SevenNet-0 (machine-learned potential) gives the magnesium cadmium zinc oxide MgCdZn₂O₄ (space group P-42m) a volume of the conventional unit cell of 107.8 Å³ and a number of formula units Z of 1.
DFT-PBEsol gives the barium gallium tin arsenide Ba₂GaSnAs (space group P2₁/m) a unit cell volume (Z = 2) of 344.4 Å³.
DFT (r2SCAN) predicts that Mg2SnSiN4 (space group I-4) has a unit-cell volume of 194.6 Å³ and a number of formula units Z of 2.
DFT (r2SCAN) predicts that Ni₁₆CuSn₄PTeSe (space group I4mm) has a unit cell volume of 634.6 Å³, a number of atoms in the cell of 48 and a volume per atom of 13.22 Å³.
DFT (r2SCAN) predicts that SrGeN (space group P4/nmm) has a unit-cell volume (6 atoms) of 111.4 Å³.
DFT (r2SCAN) predicts that MoIr3Al2 (space group P4/mmm) has a unit cell volume of 83.08 Å³ and a number of atoms in the cell of 6.
DFT (r2SCAN) gives Ir3Te2Se6 (space group R-3) a unit cell volume (hexagonal axes) of 714.1 Å³, a number of atoms in the cell of 33 and a volume per atom of 21.64 Å³.
DFT (r2SCAN) gives In₅GaAs₂P₄ (space group C2) a unit cell volume of 615.1 Å³ and a number of formula units Z of 2.
PBE+U gives the strontium vanadium silver oxide Sr₂V₃Ag₂O₁₀ (space group Fmm2) a unit cell volume (Z = 4) of 892.2 Å³.
DFT-PBEsol gives TeSe (space group P2₁2₁2₁) a volume of the unit cell (Z = 8) of 455.7 Å³.
DFT-PBEsol predicts that Ba₃Mg₃Au₆Zn₂Cd (space group C2) has a cell volume (30 atoms) of 714.1 Å³ and a volume per atom of 23.80 Å³.
r2SCAN+U predicts that LiMnO2 (space group P21/c) has a unit cell volume (Z = 2) of 73.28 Å³.
MACE-MPA-0 (machine-learned potential) predicts that LaSbTe (space group P4/nmm) has a unit cell volume (Z = 2) of 191.0 Å³ and a volume per atom of 31.83 Å³.
HISS gives In2Ga2Sb3As (space group P4mm) a unit cell volume of 201.6 Å³, a number of formula units Z of 1 and a volume per atom of 25.20 Å³.
PET-OMat-S (machine-learned potential) gives PbCd₃Se₂TeS (space group Fmm2) a unit cell volume of 2102 Å³ and a number of atoms in the cell of 64.
MS2 predicts that galena (PbS) has a cell volume (Z = 4) of 209.4 Å³ and a volume per atom of 26.17 Å³.
r2SCAN+rVV10 predicts that the iron indium sulfide Fe₂In₂S₅ (space group P2/c) has a cell volume V (Z = 2) of 380.9 Å³.
PET-MAD-S 1.6 (machine-learned potential) predicts that Ca2InAgTe4 (space group P2/m) has a volume of the unit cell of 240.6 Å³ and a number of atoms in the cell of 8.
hybrid DFT (HSE06) gives Pt4Si (space group I4/m) a cell volume (10 atoms) of 151.4 Å³.
SevenNet-l3i5 (machine-learned potential) predicts that Zr3AlO (space group Cmcm) has a unit cell volume of 358.2 Å³ and a number of formula units Z of 4.
DFT-PBEsol predicts that the Sr-Pd compound SrPd₅ (space group F-43m) has a unit cell volume of 419.2 Å³ and a number of atoms in the cell of 24.
PET-OMat-S (machine-learned potential) predicts that NaAg2Cl3 (space group I4/mmm) has a unit cell volume (12 atoms) of 267.6 Å³.
r2SCAN+U predicts that Li4Ni3Co(PO4)4 (space group Pm) has a volume of the conventional unit cell (Z = 1) of 276.9 Å³ and a volume per atom of 9.890 Å³.
PET-OMAD-S (machine-learned potential) predicts that α-CaF₂ has a volume of the unit cell of 159.1 Å³, a number of atoms in the cell of 12 and a volume per atom of 13.26 Å³.
DFT-PBEsol gives ζ-MnZn₁₃ a conventional cell volume (Z = 2) of 392.5 Å³.
DFT-PBEsol gives B19 TiPt (space group Pmma) a unit cell volume of 60.47 Å³, a number of atoms in the cell of 4 and a volume per atom of 15.12 Å³.
DFT-PBEsol predicts that zinc-blende GaAs (space group F-43m) has a conventional cell volume of 184.3 Å³, a number of formula units Z of 4 and a volume per atom of 23.03 Å³.
SevenNet-l3i5 (machine-learned potential) predicts that the vanadium gallium nitride V₃GaN (space group Cmcm) has a unit cell volume (20 atoms) of 241.6 Å³.
DFT (r2SCAN) gives Tl2TeO6 (space group P321) a conventional cell volume of 362.9 Å³, a number of atoms in the cell of 27 and a volume per atom of 13.44 Å³.
DFT-PBE predicts that the Mn-Fe-Ni compound MnFeNi (space group I4mm) (remark: not the ground state) has a cell volume of 66.50 Å³, a number of formula units Z of 2 and a volume per atom of 11.08 Å³.
MACE-MPA-0 (machine-learned potential) predicts that Ni6Ag2SnPb11 (space group Pm) has a cell volume V (20 atoms) of 466.6 Å³.
DFT (r2SCAN) gives the cesium calcium fluoride Cs₂Ca₃F₈ (space group C2/m) a unit cell volume (26 atoms) of 562.1 Å³.